DFT results

MgO6PdPt2 (space group Cmmm) by r²SCAN + spin-orbit coupling (remark: The undoped crystal's own electrons and holes change the coefficient by 10 μV/K or more up to 10¹⁹ per cm³ at 900 K, and the second set's often at heavier doping and lower temperature too. Those values hang on the gap, and on giving electrons and holes the same relaxation time. r2SCAN usually makes a gap too narrow. HSE06 gives these bands a gap of 2.18 eV) → intrinsic carrier concentration at 600 K 3.7e+16 cm^-3, intrinsic carrier concentration at 900 K 1.6e+18 cm^-3
Ag2CdS2Se2Si (space group Fmm2) by HSE06 + spin-orbit coupling → intrinsic carrier concentration at 900 K 2.9e+15 cm^-3
Rb2Se4Te (space group C2/m) by HSE06 + spin-orbit coupling → intrinsic carrier concentration at 900 K 1.1e+16 cm^-3
Ag2AsCuO4 (space group P1) by r²SCAN + spin-orbit coupling (remark: The undoped crystal's own electrons and holes change the coefficient by 10 μV/K or more up to 10¹⁸ per cm³ at 300 K, up to 10²⁰ at 600 K and up to 10²¹ at 900 K, and the second set's often at heavier doping and lower temperature too. Those values, of which some even have their sign reversed, hang on the gap, and on giving electrons and holes the same relaxation time. r2SCAN usually makes a gap too narrow. HSE06 gives these bands a gap of 1.07 eV) → intrinsic carrier concentration at room temperature 2.7e+17 cm^-3, intrinsic carrier concentration at 600 K 1.4e+19 cm^-3, intrinsic carrier concentration at 900 K 6.4e+19 cm^-3
cubic AuBiCa by HSE06 + spin-orbit coupling → intrinsic carrier concentration at room temperature 1.9e+20 cm^-3, intrinsic carrier concentration at 600 K 2e+20 cm^-3, intrinsic carrier concentration at 900 K 2.2e+20 cm^-3
spinel MgO4Rh2 by r²SCAN + spin-orbit coupling (remark: The undoped crystal's own electrons and holes change the coefficient by 10 μV/K or more up to 10¹⁸ per cm³ at 900 K, and the second set's often at heavier doping and lower temperature too. Those values hang on the gap, and on giving electrons and holes the same relaxation time. r2SCAN usually makes a gap too narrow. HSE06 gives these bands a gap of 3.12 eV; The holes are so heavy that they may hop rather than move in bands, which the calculation assumes) → intrinsic carrier concentration at 900 K 7e+16 cm^-3
NaNdSe2 (space group R-3m) by r²SCAN + spin-orbit coupling → intrinsic carrier concentration at 900 K 7.5e+14 cm^-3
Ta2Ni3S8 (space group Pbam) by r²SCAN + spin-orbit coupling (remark: The undoped crystal's own electrons and holes change the coefficient by 10 μV/K or more up to 10¹⁹ per cm³ at 600 K and up to 10²⁰ at 900 K, and the second set's often at heavier doping and lower temperature too. Those values, of which some even have their sign reversed, hang on the gap, and on giving electrons and holes the same relaxation time. r2SCAN usually makes a gap too narrow) → intrinsic carrier concentration at 600 K 4.7e+17 cm^-3, intrinsic carrier concentration at 900 K 8.5e+18 cm^-3
Cu2CdSnTe2Se2 (space group Fmm2) by r²SCAN + spin-orbit coupling (remark: The undoped crystal's own electrons and holes change the coefficient by 10 μV/K or more up to 10¹⁹ per cm³ at 300 K, up to 10²⁰ at 600 K and up to 10²⁰ at 900 K, and the second set's often at heavier doping and lower temperature too. Those values, of which some even have their sign reversed, hang on the overlap, and on giving electrons and holes the same relaxation time. r2SCAN can close a real gap. HSE06 gives these bands a gap of 0.39 eV) → intrinsic carrier concentration at room temperature 7.9e+18 cm^-3, intrinsic carrier concentration at 600 K 2.1e+19 cm^-3, intrinsic carrier concentration at 900 K 4.4e+19 cm^-3
ordered Hg0.5Zn0.5Te (space group Pmn2_1) by r²SCAN + spin-orbit coupling (remark: The undoped crystal's own electrons and holes change the coefficient by 10 μV/K or more up to 10¹⁸ per cm³ at 600 K and up to 10¹⁹ at 900 K, and the second set's often at heavier doping and lower temperature too. Those values, of which some even have their sign reversed, hang on the gap, and on giving electrons and holes the same relaxation time. r2SCAN usually makes a gap too narrow. HSE06 gives these bands a gap of 0.72 eV) → intrinsic carrier concentration at room temperature 2e+15 cm^-3, intrinsic carrier concentration at 600 K 1.8e+17 cm^-3, intrinsic carrier concentration at 900 K 1.2e+18 cm^-3
GeP4SiZn2 (space group I-4) by HSE06 + spin-orbit coupling → intrinsic carrier concentration at 900 K 6.7e+14 cm^-3
AgGaO4Zn2 (space group I-42m) by HSE06 + spin-orbit coupling → intrinsic carrier concentration at 900 K 7e+15 cm^-3